We ran r²SCAN+SOC on NiMnTaO6 in P4_2nm and found that its μ_orb of Ni (spins ∥ c) is 0.050 μ_B, its μ_orb of Mn (spins ∥ c) is -0.017 μ_B, its μ_orb of Ta (spins ∥ c) is -0.003 μ_B, its μ_orb of Ni (spins ∥ a) is 0.037 μ_B, its μ_orb of Mn (spins ∥ a) is -0.019 μ_B and its μ_orb of Ta (spins ∥ a) is -0.005 μ_B.
We ran r²SCAN+SOC on Co2MnGa in P4/mmm and found that its μ_orb of Co (spins ∥ a) is 0.019 μ_B.
When NiRh9Pt2 in P4/mmm is calculated with r²SCAN+SOC, the μ_orb of Ni (spins ∥ a) is 0.046 μ_B.
When Zr3Fe3NiGe2 in P-62m is calculated with r²SCAN+SOC, the μ_orb of Ni (spins ∥ c) is 0.048 μ_B and the μ_orb of Ni (spins ∥ a) is 0.047 μ_B.
When Y12Fe6Sn in Im-3 is calculated with r²SCAN+SOC, the μ_orb of Y (spins ∥ a) is -0.003 μ_B and the μ_orb of Fe (spins ∥ a) is 0.040 μ_B.
When Sr2CuCl6 in P2_1/c is calculated with r²SCAN+SOC, the Cu orbital moment for magnetization along [0.41 0 1] is 0.019 μ_B and the Cu orbital moment for magnetization along [1 0 0.21] is 0.042 μ_B.
When WCrMnGa in F-43m is calculated with r²SCAN+SOC, the μ_orb of W (spins ∥ a) is -0.045 μ_B, the μ_orb of Cr (spins ∥ a) is -0.004 μ_B, the μ_orb of Mn (spins ∥ a) is 0.039 μ_B and the μ_orb of Ga (spins ∥ a) is 0.004 μ_B.
When Ca3Mn(SO4)2(OH)6·3H2O in P6_3/mmc is calculated with r²SCAN+SOC, the μ_orb of Mn (spins ∥ a) is -0.015 μ_B.
When Hf2Fe3Sn in P63/mmc is calculated with r²SCAN+SOC, the μ_orb of Fe (spins ∥ c) is 0.058 μ_B and the μ_orb of Fe (spins ∥ a) is 0.071 μ_B.
When Fe3Co2Rh in P4/mmm is calculated with r²SCAN+SOC, the μ_orb of Co (spins ∥ c) is 0.059 μ_B and the μ_orb of Co (spins ∥ a) is 0.059 μ_B.
We ran r²SCAN+SOC on BaLa2FeS5 in I4/mcm and found that its μ_orb of Fe (spins ∥ c) is 0.061 μ_B and its Fe orbital moment for magnetization along [110] is 0.054 μ_B.
We ran r²SCAN+SOC on MnGe2I6 in P-31m and found that its μ_orb of Mn (spins ∥ c) is 0.020 μ_B and its Mn orbital moment for magnetization along [1 −1 0] is 0.020 μ_B.
We ran r²SCAN+SOC on Ta2Fe3Al in P6_3/mmc and found that its μ_orb of Fe (spins ∥ c) is 0.053 μ_B and its μ_orb of Fe (spins ∥ a) is 0.068 μ_B.
We ran r²SCAN+SOC on Ta2FeCoRh2Zn2 in P-4m2 and found that its μ_orb of Ta (spins ∥ c) is -0.010 μ_B, its μ_orb of Co (spins ∥ c) is 0.064 μ_B, its μ_orb of Ta (spins ∥ a) is -0.009 μ_B and its μ_orb of Co (spins ∥ a) is 0.061 μ_B.
We ran r²SCAN+SOC on Zr2MnIr3Si4 in P-4m2 and found that its μ_orb of Zr (spins ∥ c) is 0.003 μ_B and its μ_orb of Mn (spins ∥ a) is 0.074 μ_B.
When Ta2VCo9 in P4/mmm is calculated with r²SCAN+SOC, the μ_orb of V (spins ∥ c) is -0.014 μ_B and the μ_orb of V (spins ∥ a) is -0.010 μ_B.
When Mn2Pt8P in P4/mmm is calculated with r²SCAN+SOC, the μ_orb of P (spins ∥ c) is -0.003 μ_B.
When Ca2FeRhSn4 in Amm2 is calculated with r²SCAN+SOC, the μ_orb of Fe (spins ∥ a) is 0.080 μ_B.
We ran r²SCAN+SOC on Ta3MoFe2 in P4/mmm and found that its μ_orb of Fe (spins ∥ c) is 0.052 μ_B and its μ_orb of Fe (spins ∥ a) is 0.035 μ_B.
When MgCoRuSn in F-43m is calculated with r²SCAN+SOC, the Co orbital moment for magnetization along [110] is 0.045 μ_B and the Ru orbital moment for magnetization along [110] is -0.001 μ_B.
We ran r²SCAN+SOC on VCoPd6 in P4/mmm and found that its μ_orb of Co (spins ∥ c) is 0.071 μ_B and its μ_orb of Co (spins ∥ a) is 0.087 μ_B.
When FeZn7 in Fm-3m is calculated with r²SCAN+SOC, the μ_orb of Fe (spins ∥ a) is 0.057 μ_B.
When TiVMoMn in P4mm is calculated with r²SCAN+SOC, the μ_orb of V (spins ∥ c) is -0.022 μ_B, the μ_orb of Mo (spins ∥ c) is -0.013 μ_B and the μ_orb of V (spins ∥ a) is -0.025 μ_B.
When K6EuBr8 in Fm-3m is calculated with r²SCAN+SOC, the μ_orb of Eu (spins ∥ a) is -0.007 μ_B.
We ran r²SCAN+SOC on YTaCo2 in P4/mmm and found that its μ_orb of Co (spins ∥ c) is 0.066 μ_B and its μ_orb of Co (spins ∥ a) is 0.068 μ_B.
We ran r²SCAN+SOC on CrPt2Cu in P4/mmm and found that its μ_orb of Cr (spins ∥ c) is 0.049 μ_B, its μ_orb of Cr (spins ∥ a) is 0.084 μ_B and its μ_orb of Pt (spins ∥ a) is 0.048 μ_B.
When HfCo4Rh in F-43m is calculated with r²SCAN+SOC, the μ_orb of Hf (spins ∥ a) is -0.021 μ_B, the μ_orb of Co (spins ∥ a) is 0.080 μ_B and the μ_orb of Rh (spins ∥ a) is 0.051 μ_B.
When Sc4CoNi2Cu in R-3m is calculated with r²SCAN+SOC, the μ_orb of Co (spins ∥ c) is 0.042 μ_B, the μ_orb of Ni (spins ∥ c) is 0.025 μ_B, the μ_orb of Co (spins ∥ a) is 0.042 μ_B and the μ_orb of Ni (spins ∥ a) is 0.025 μ_B.
We ran r²SCAN+SOC on VNi4Pt3 in I4/mmm and found that its μ_orb of V (spins ∥ a) is -0.008 μ_B.
When SrZrNi10 in Pmmm is calculated with r²SCAN+SOC, the μ_orb of Zr (spins ∥ a) is -0.004 μ_B.
When La2CoAgC in P4/mmm is calculated with r²SCAN+SOC, the μ_orb of Co (spins ∥ c) is 0.066 μ_B and the μ_orb of Co (spins ∥ a) is 0.049 μ_B.
We ran r²SCAN+SOC on V2PdPt in P4/mmm and found that its μ_orb of V (spins ∥ c) is -0.009 μ_B and its μ_orb of V (spins ∥ a) is -0.003 μ_B.